First-principles data

1. C17H23NO4 (P1): r2SCAN+rVV10 unit cell volume 356.8 Å³, number of atoms in the cell 45
2. Y2IrGa8 (P4/mmm): r2SCAN volume of the unit cell (Z = 1) 203.5 Å³
3. ZnAg3 (Pm-3m): rev-vdW-DF2 cell volume V (Z = 1) 67.12 Å³
4. CaNb2Ru3 (P4/mmm): r2SCAN volume of the conventional unit cell 103.4 Å³, number of atoms in the cell 6
5. zirconium germanate (Cmmm): rigid-ion Morse (force field) unit cell volume 132.7 Å³, number of formula units Z 2
6. LiCaP (P-62m): PBE volume of the unit cell 176.7 Å³, number of formula units Z 3
7. Li6CSe (P-6m2): r2SCAN conventional cell volume (Z = 1) 107.4 Å³, volume per atom 13.42 Å³
8. ScFeO3 (Amm2): HSE06 (remark: not the ground state) unit cell volume (10 atoms) 128.5 Å³, volume per atom 12.85 Å³
9. CdGeN2 (P21/c): SevenNet-0 (machine-learned potential) unit cell volume 231.4 Å³, number of atoms in the cell 16, volume per atom 14.46 Å³
10. Zr6Sb2N (Amm2): r2SCAN volume of the unit cell 370.6 Å³, number of formula units Z 2
11. Rb2CuCl4 (Cmce): r2SCAN+U+rVV10 cell volume V (Z = 4) 775.9 Å³, volume per atom 27.71 Å³
12. InB2P2As (P3m1): r2SCAN unit cell volume (6 atoms) 99.21 Å³
13. BaPdSn2 (Cmcm): r2SCAN cell volume V 445.1 Å³, number of formula units Z 4
14. tungsten (Im-3m): PBEsol cell volume V 31.41 Å³, number of atoms in the cell 2
15. CsCl-type cesium bromide (Pm-3m): PET-MAD-S 1.6 (machine-learned potential) unit cell volume (2 atoms) 80.87 Å³, volume per atom 40.43 Å³
16. Y9Mg5Ni4 (P4/mmm): r2SCAN conventional cell volume 436.5 Å³, number of formula units Z 1